Calculated properties

With r²SCAN, we obtain for hexagonal Ta₃AlC₂ (P6₃/mmc) an energy released upon reaction with solid Ni of 1.05 eV per Ni atom and a first-step mass gain due to Ni uptake of 6.6 %.